{"compound": "Rb2GaScO4", "space_group": "P2/m", "system": "on the lattice of K2GaScO4", "method": "r2SCAN+D3(BJ)", "static permittivity": 12.7}
{"compound": "IrCuAl3", "space_group": "I4mm", "method": "MACE-MPA-0 (machine-learned potential)", "lowest optical phonon at the zone centre (negative if imaginary) [cm⁻¹]": 75.86}
{"compound": "YMg7Ag5", "space_group": "Imm2", "method": "r²SCAN", "resistivity times mean free path along worst axis [×10⁻¹⁶ Ω m²]": 16.3}
{"compound": "C2H8ClN5O", "space_group": "P-1", "method": "r2SCAN+rVV10", "bulk over shear modulus": 2.80, "longitudinal sound speed [km/s]": 4.10, "transverse sound speed [km/s]": 2.02, "mean sound speed [km/s]": 2.26, "Debye temperature [K]": 322, "minimum lattice thermal conductivity [W/(m K)]": 1.0}